Calculated properties

crystal	space group	functional	remark	result
MgAl2Se4	Fd-3m	HSE06 hybrid DFT	-	net magnetic moment 0.00 μB/formula unit
Zr2Nb3In	P4/mmm	r2SCAN meta-GGA	-	total spin moment 0.00 μB per formula unit
MnRhB2P2	Pm	optB88-vdW	another spin order may be lower	net magnetic moment 1.91 μB per formula unit
inverse spinel Cd2SnO4	Imma	r2SCAN meta-GGA	-	total spin moment per formula unit 0.00 μB
WMn2Al	Fm-3m	DFT (PBEsol)	-	total magnetic moment 0.96 μB/formula unit
Sr4Al3Sn	Pmm2	r2SCAN meta-GGA	-	total magnetic moment per formula unit 0.67 μB
MnIrPtAu	Pmmm	r2SCAN meta-GGA	-	total magnetic moment per formula unit 0.00 μB
CsNd3Se4	P63/mmc	r2SCAN+rVV10	4f moments left out	total magnetic moment per formula unit 0.00 μB